Simulation summary

When ZnGeAs2 (chalcopyrite, I-42d) is measured, the band gap is 1.15 eV (at Γ). When ZnGeAs₂ (P4̄m2) is calculated with DFT-HSE06 (remark: doubtful), the computed band gap is 0.25 eV.
We ran DFT-r2SCAN on Zr₂FeSrN₄ (Cmcm) (remark: metallic, and in good metals electrons carry most of the heat) and found that its Pugh's ratio B/G is 1.67, its speed of longitudinal sound waves is 7.13 km/s, its shear wave velocity is 4.12 km/s, its mean acoustic wave velocity is 4.57 km/s, its Debye characteristic temperature is 577 K and its minimum phonon thermal conductivity is 1.5 W/m-K.
When TaV3Pt4 (I4/mmm) is calculated with PET-OMAD-S (machine-learned potential), the transverse elastic wave velocity in the polycrystal is 3.056 km/s and the elastic-constant Debye temperature T_D is 416.0 K.
We ran DFT-r2SCAN on CaGeP (P4/nmm) and found that its unscreened plasma energy of the conduction electrons is 4.41 eV, its unscreened plasma energy (minimum over polarisation directions) is 2.42 eV, its lowest-energy plasmon is 1.40 eV, its photon-energy span of the clear window above the plasmon is 0.00 eV, its absorptance averaged over the solar spectrum in the opaque limit is 54 % and its light transmittance τ_v of a 10 nm layer is 35 %.
We ran DFT-HSE06 on Fe on Ga's site next to Zn on Ga's site in β-Ga2O3 (C2/m) and found that its association energy ((Fe_Ga–Zn_Ga) (q = +2) from Fe_Ga (q = +1) + Zn_Ga (q = +1), energy cost of separating the pair) is 0.01 eV, its association energy ((Fe_Ga–Zn_Ga) (q = +1) from Fe_Ga (q = 0) + Zn_Ga (q = +1), energy cost of separating the pair) is 0.33 eV, its association energy ((Fe_Ga–Zn_Ga) (q = 0) from Fe_Ga (q = 0) + Zn_Ga (q = 0), energy cost of separating the pair) is 0.35 eV and its association energy ((Fe_Ga–Zn_Ga) (q = -1) from Fe_Ga (q = 0) + Zn_Ga (q = -1), energy cost of separating the pair) is 0.03 eV.
We ran DFT-HSE06 on PtAg₂O₃ (Cm) and found that its computed band gap is 1.83 eV.
We ran DFT-r2SCAN on ZnRu₄Ti₃ (R3̄m) and found that its bulk modulus B is 223 GPa.
We ran DFT-r2SCAN on BiAg₂LaO₂S₂ (P4mm) and found that its Bi-site V_zz is -10.1 ×10²¹ V/m², its Bi quadrupolar asymmetry parameter η_Q is 0.00, its absolute value of eQV_zz/h at the bismuth nucleus is 103 MHz, its highest Bi NQR frequency is 17.2 MHz, its O-site V_zz is 5.62 ×10²¹ V/m² and its O quadrupolar asymmetry parameter η_Q is 0.82.
When Na₂Se (Fdd2) is calculated with DFT-HSE06, the computed smallest valence-to-conduction band gap at the same k-point is 2.550 eV.
We ran DFT-r2SCAN on GaIn₂Zr (I4/mmm) and found that its unit-cell parameter a is 4.107 Å, its unit cell dimension c is 9.782 Å, its ρ is 7.862 g/cm³ and its average nearest-neighbor distance ⟨d_NN⟩ is 2.904 Å.
When IrCaF₆ (R3̄) is calculated with DFT-r2SCAN, the Pugh's ratio B/G is 1.19, the speed of longitudinal sound waves is 2.55 km/s, the shear wave velocity is 1.60 km/s, the mean acoustic wave velocity is 1.77 km/s, the Debye characteristic temperature is 213 K and the minimum phonon thermal conductivity is 0.53 W/m-K.
When a sheet of Ga6Te3SeS2 (Cm) (2 layers) is calculated with r2SCAN+D3(BJ), the cleavage energy is 0.24 J/m^2.